We ran r²SCAN on C15 Fe2Np in Fd-3m, No. 227 and found that its real part of the dielectric function at 633 nm is 0.30 and its imaginary part of the dielectric function at 633 nm is 30.
When K3Pd3P2 in R-3m is calculated with r²SCAN, the real part of the dielectric function at 633 nm is 1.8 and the imaginary part of the dielectric function at 633 nm is 3.7.
We ran r²SCAN on AlIrMg2 in P6_3/mmc, No. 194 and found that its real part of the dielectric function at 633 nm is 3.1 and its imaginary part of the dielectric function at 633 nm is 11.
We ran r2SCAN+rVV10 on Ag3BO3 in P63/mmc and found that its real part of the dielectric function at 633 nm is 5.1 and its imaginary part of the dielectric function at 633 nm is 1.6.
When Ga3Rh4Mg in R-3m, No. 166 is calculated with r²SCAN, the real part of the dielectric function at 633 nm is 2.7 and the imaginary part of the dielectric function at 633 nm is 18.
When InPd3Mg2 in P-3m1, No. 164 is calculated with r²SCAN, the real part of the dielectric function at 633 nm is -8.3 and the imaginary part of the dielectric function at 633 nm is 5.2.
When Ag2Mg10Ca in Fmmm, No. 69 is calculated with r²SCAN, the real part of the dielectric function at 633 nm is -21 and the imaginary part of the dielectric function at 633 nm is 15.
We ran r²SCAN on ZnNiHf2 in P4/mmm, No. 123 and found that its real part of the dielectric function at 633 nm is 2.7 and its imaginary part of the dielectric function at 633 nm is 17.
When Ga4InPt3Sr2 in P-4m2, No. 115 is calculated with r²SCAN, the real part of the dielectric function at 633 nm is -9.6 and the imaginary part of the dielectric function at 633 nm is 15.
We ran r²SCAN on Y3Ni2Si3 in Cmcm and found that its real part of the dielectric function at 633 nm is 4.0 and its imaginary part of the dielectric function at 633 nm is 14.
When InZn2Mg8 in Immm, No. 71 is calculated with r²SCAN, the real part of the dielectric function at 633 nm is -32 and the imaginary part of the dielectric function at 633 nm is 27.
We ran r²SCAN on Pt6Cu5Ga in Immm and found that its real part of the dielectric function at 633 nm is -5.6 and its imaginary part of the dielectric function at 633 nm is 16.